| Formula | Space group | Functional | E(α = 1 μm⁻¹) [eV] |
|---|---|---|---|
| triclinic NbCuO₃F | P1̄, #2 | r2SCAN+U with independent particles and r2SCAN+U's gap, where absorption reaches 1 per μm | 2.36 |